First-principles data

* Fe₂AlB₂ in P4/mbm, Cd substitutional on Al, 1 in 6: PBEsol+DMFT largest persistent d-electron local moment in the paramagnet 0.798 Bohr magnetons, max. d-shell μ_inst 1.804 Bohr magnetons